Simulation summary

According to SevenNet-l3i5 (machine-learned potential), B2 AuZn (space group Pm-3m) has a unit-cell volume of 32.55 Å³ and a number of formula units Z of 1.

At the MS2 level, CdTe shows a unit-cell volume of 276.7 Å³ and a number of atoms in the cell of 8.

According to r²SCAN+rVV10, Zn2TiTe4 (space group No. 82) has a unit-cell volume (Z = 2) of 428.0 Å³.

According to PBE, NaCl-type BaO has a unit-cell volume (8 atoms) of 173.0 Å³.

At the r2SCAN level, Ni4SiB (space group P-6) shows a unit-cell volume (18 atoms) of 174.6 Å³ and a volume per atom of 9.700 Å³.

At the PBEsol level, changchengite (IrBiS) shows a unit-cell volume of 230.7 Å³, a number of formula units Z of 4 and a volume per atom of 19.22 Å³.

According to PBEsol, SrAuAg (space group No. 2) has a unit-cell volume of 144.3 Å³, a number of atoms in the cell of 6 and a volume per atom of 24.06 Å³.

According to SCAN, vacancy-ordered double perovskite Cs2TeBr6 (space group No. 225) has a unit-cell volume (36 atoms) of 1331 Å³.

At the PET-OMat-S (machine-learned potential) level, TiNbN2 (space group No. 141) shows a unit-cell volume of 165.7 Å³ and a number of atoms in the cell of 16.

According to r2SCAN, CaLaPd4Ge2 (space group No. 187) has a unit-cell volume (8 atoms) of 160.9 Å³.

At the PET-MAD-S 1.6 (machine-learned potential) level, SiGe (space group Imm2) shows a unit-cell volume of 342.4 Å³, a number of formula units Z of 8 and a volume per atom of 21.40 Å³.

According to r²SCAN+rVV10, scheelite-type CaMoO4 (space group I41/a) has a unit-cell volume (Z = 4) of 306.0 Å³.

At the PBEsol level, TaVSe5 (space group No. 26) shows a unit-cell volume (14 atoms) of 333.9 Å³ and a volume per atom of 23.85 Å³.

At the r2SCAN level, ScGa (space group No. 65) shows a unit-cell volume of 148.9 Å³ and a number of atoms in the cell of 8.

According to PBEsol, CrPt4Ag3 (space group No. 139) has a unit-cell volume of 243.9 Å³, a number of atoms in the cell of 16 and a volume per atom of 15.24 Å³.

At the r2SCAN level, Dy3O4Br (space group Cmcm) shows a unit-cell volume of 550.7 Å³ and a number of formula units Z of 4.

At the r2SCAN level, ScMgCCl (space group No. 186) shows a unit-cell volume of 134.2 Å³, a number of formula units Z of 2 and a volume per atom of 16.78 Å³.

According to r2SCAN, MnFe4Ga (space group No. 164) has a unit-cell volume of 73.50 Å³ and a number of atoms in the cell of 6.

According to HSE06, CaTi2Au3 (space group No. 123) (remark: doubtful) has a unit-cell volume of 115.8 Å³ and a number of atoms in the cell of 6.

At the r²SCAN+U level, Ag3V2F14 (space group No. 143) shows a unit-cell volume (19 atoms) of 301.5 Å³.

According to RPBE, Tl3AsSe2S (space group No. 8) has a unit-cell volume of 507.4 Å³ and a number of atoms in the cell of 14.

At the MACE-MPA-0 (machine-learned potential) level, Ga2NAs (space group No. 160) shows a unit-cell volume (hexagonal axes, 12 atoms) of 208.1 Å³ and a volume per atom of 17.34 Å³.

According to r²SCAN+rVV10, BiZnSeBr3 (space group P3m1) has a unit-cell volume (6 atoms) of 170.0 Å³.

At the r2SCAN level, KBaAs (space group P-62m) shows a unit-cell volume of 315.0 Å³ and a number of formula units Z of 3.

According to r2SCAN, ScZrOs2 (space group No. 123) has a unit-cell volume (4 atoms) of 67.88 Å³.

According to PBE, N-phase NaNbO3 has a unit-cell volume (hexagonal axes, 30 atoms) of 376.4 Å³.

At the PBEsol level, IrPtCo6Si4 (space group No. 6) shows a unit-cell volume (Z = 1) of 135.4 Å³ and a volume per atom of 11.28 Å³.

According to r²SCAN+D3(BJ), In2Al3GaTe5Se (space group No. 8) has a unit-cell volume of 763.2 Å³ and a number of atoms in the cell of 24.

At the PET-MAD-S 1.6 (machine-learned potential) level, 4H-C shows a unit-cell volume of 45.11 Å³ and a number of atoms in the cell of 8.

At the r2SCAN level, InTlCl6 (space group No. 148) shows a unit-cell volume (hexagonal axes, 24 atoms) of 613.7 Å³.

According to MACE-MPA-0 (machine-learned potential), Pd2CoNiGe2Si2 (space group No. 6) has a unit-cell volume of 112.9 Å³ and a number of formula units Z of 1.

According to PBE+D4, ordered ZnSe0.5Te0.5 (space group No. 160) has a unit-cell volume (hexagonal axes) of 304.8 Å³, a number of atoms in the cell of 12 and a volume per atom of 25.40 Å³.